{"formula": "Fm-3m NbN(100) covered by Fm-3m BaF2(111)", "xc": "r2SCAN+rVV10", "remark": "this method missed its lab check", "out-of-plane static dielectric constant of the film material (bulk value)": 7.33, "clamped-ion bulk permittivity of the film material in the film thickness direction": 2.30}